[r2SCAN+rVV10] O2 Se1 (P212121, #19): constant-volume heat capacity at 50 K = 13.8 J/(mol K), constant-volume heat capacity at 100 K = 28.5 J/(mol K), constant-volume heat capacity at 200 K = 46.8 J/(mol K), constant-volume heat capacity at 298 K = 56.7 J/(mol K), constant-volume heat capacity at 600 K = 68.7 J/(mol K), constant-volume heat capacity at 1000 K = 72.3 J/(mol K) [expt.: O2 Se1 (tetragonal, P42/mbc): heat capacity 58.1 J/(mol K) (298.15 K)]
[r2SCAN] Mg5 Pd3 Zn1 (P63/mcm, #193): energy above the convex hull = 76 meV atom⁻¹, cohesive energy = 2.95 eV atom⁻¹, N(E_F) = 0.38 per eV per atom, γ_band = 8.01 mJ/(mol K²), ρ = 5.56 g/cc